Simulation summary

crystal	symmetry	functional	result
monoclinic SrNbSbO6	No. 8	optB86b-vdW	unit-cell volume (18 atoms) 268.0 Å³
LuZrSb	I4/mmm	r2SCAN+rVV10	unit-cell volume 288.7 Å³; number of atoms in the cell 12; volume per atom 24.06 Å³
tetragonal ordered Mg0.25Hg0.25Cd0.5Te	No. 82	PBEsol	unit-cell volume 544.6 Å³; number of atoms in the cell 16; volume per atom 34.03 Å³
orthorhombic AlB5P6	No. 38	GFN1-xTB (tight binding)	unit-cell volume 422.2 Å³; number of atoms in the cell 24